DFT results

Pd2TiSn [I4/mmm] | r2SCAN | V/N 16.5 Å³ per atom
Hf4ZrC4 [I4/m] | PBEsol | E_form -0.94 eV atom⁻¹
AlGeS [R-3m] | r2SCAN+rVV10 | calculated slope of the minimum direct gap vs. ln(V/V0) -2.10 eV | incompressibility K 35.6 GPa
glassy Ge–Sb–Te–Se (47 at.% Ge, 6 at.% Sb, 20 at.% Te and 27 at.% Se) | r2SCAN with HSE06's shift (remark: a learned potential made the glass) | refractive index n at λ = 1550 nm 4.330
Ca3CeTh2As6 [C2/m] | r2SCAN+rVV10 | E_form -1.57 eV atom⁻¹
AgCu2I4 [P-42m], -1.2% (001) biaxial strain | GFN1-xTB (tight binding) (remark: doubtful: the average over energy may be far from the value at the Fermi level itself, and can even change the other way) | near-Fermi-level density of states (DOS, window half-width ≈ 0.2 eV) 1.158 states/eV per atom
CsKMg2SbAs [Imm2] | mBEEF | harmonic mean of the directional hole effective masses 0.627 m_e | formation energy referenced to the P4mm phases of CsKMg2Sb2 and CsKMg2As2 8.754 meV per atom
La3Rh2Si3 [Cmcm] | r2SCAN | PDOS(EF) of lanthanum 5d orbitals per eV per atom of La 0.78 | PDOS(EF) of lanthanum 4f orbitals per eV per atom of La 0.086 | PDOS(EF) of rhodium 4d orbitals per eV per atom of Rh 0.52 | PDOS(EF) of silicon 3p orbitals per eV per atom of Si 0.38
ScZrGa4 [Immm] | r2SCAN | mean net atomic charge of Sc from Bader analysis 1.43 e | mean net atomic charge of Zr from Bader analysis 1.29 e | mean net atomic charge of Ga from Bader analysis -0.68 e
V2FeNi3 [P4/mmm], with the lattice vectors of Mn2FeNi3 | r2SCAN | net magnetic moment μ 0.58 Bohr magnetons per atom
Cu2AlBS4 [I-4] | Boltzmann equation in r2SCAN | proportion of κL due to wave-like phonon tunnelling at 300 K (Boltzmann equation, r2SCAN) 2.02 % | r2SCAN Boltzmann-transport lattice thermal conductivity anisotropy (highest/lowest direction) at 300 K 1.19 | lowest directional κL at 300 K (r2SCAN, phonon BTE) 6.73 W m-1 K-1 | mean relative phonon linewidth at 300 K (BTE, r2SCAN) 2.00 % | average lattice thermal conductivity at 300 K from the Boltzmann transport equation with r2SCAN 7.17 W m-1 K-1
La3Pd2Sn3 [Cmcm] | r2SCAN | Drude plasma frequency 2.25 eV | rms band velocity at the Fermi level 3.63 ×10⁵ m/s | ρ0λ product 38.0 ×10⁻¹⁶ Ω m² | ħω_p,min 1.62 eV | maximum Drude plasma frequency 2.74 eV | resistivity × MFP along the best axis 28.6 ×10⁻¹⁶ Ω m²
ordered Ge0.5Si0.5O2 [P3121], mobile holes (h⁺) | r2SCAN with spin–orbit coupling (remark: The holes are so heavy that they may hop rather than move in bands, which the calculation assumes) | absolute Seebeck coefficient S(T = 300 K) at doping level N = 1e+18 cm⁻³ 790 uV/K | absolute Seebeck coefficient S(T = 300 K) at doping level N = 1e+19 cm⁻³ 591 uV/K | absolute Seebeck coefficient S(T = 300 K) at doping level N = 1e+20 cm⁻³ 393 uV/K | absolute Seebeck coefficient S(T = 300 K) at doping level N = 1e+21 cm⁻³ 195 uV/K
MnTiGeO6 [P42nm], absolute temperature 600 K | r2SCAN+U | lattice thermal conductivity 8.4 W m-1 K-1 | kL (no isotope scattering) 8.5 W m-1 K-1 | polycrystalline lattice thermal conductivity (100 nm grain size) 6.4 W m-1 K-1 | phonon thermal diffusivity Dph 2.2 mm²/s | CV per unit volume 3.87 MJ/(m³ K) | heat-capacity-weighted anharmonic linewidth-to-frequency ratio in percent 3.3
Bi2Sb2Se3Te3 [C2/m], neutral Sb vacancy, 30-atom cell | r2SCAN+D3(BJ) | average displacement of first-nearest-neighbor atoms away from the defect site 0.017 Å | largest atomic shift in the host crystal 0.146 Å
La5CoAu2N [Cmc21] | r2SCAN | V/N 27.3 Å³ per atom
K3CaHAs2O8 [C2/m] | HSE06 | calculated Eg^dir 5.97 eV | calculated energy gap including spin-orbit interaction 5.97 eV
Cu2ZnO4 [I41/a] | r2SCAN | hull distance 71 meV per atom | atomization energy per atom 3.81 eV atom⁻¹ | D_calc 6.30 g/cm^3
ScTiCu4ZnAl [P4/mmm] | r2SCAN | mean net atomic charge of Sc from Bader analysis 1.51 e | mean net atomic charge of Ti from Bader analysis 1.35 e | mean net atomic charge of Cu from Bader analysis -0.90 e | mean net atomic charge of Zn from Bader analysis -0.07 e | mean net atomic charge of Al from Bader analysis 0.82 e
Cu3FeO6 [Ia-3] | r2SCAN+U | E_form -0.74 eV atom⁻¹
KNd2CuS4 [Cmcm], absolute temperature 600 K | r2SCAN | cubic anharmonicity of the forces at classical thermal amplitudes as a percentage of the harmonic term 30 | percent 4-phonon contribution to τ⁻¹ of heat-carrying phonons 23 | tunnelling contribution as a percentage of thermal conductivity 21
KZnFeF6 [Imma] | r2SCAN+U shifted to the HSE06 gap | refractive index in the long-wavelength limit 1.45 | electronic dielectric constant 2.10 | n at 589 nm 1.46 | long-wavelength refractive-index anisotropy 0.013 | optical birefringence at 589 nm 0.014 | Abbe's number 48
ZnIn2Ga [R3m] | r2SCAN | spectral extent of optical hyperbolicity 0.00 eV | ⟨ε2^inter⟩ (800–2500 nm) 46
SrCuMn2Se4 [Cmcm] | r2SCAN | resistivity–mean free path product along the worst axis 69.6 ×10⁻¹⁶ Ω m² | transport spin polarization 100 %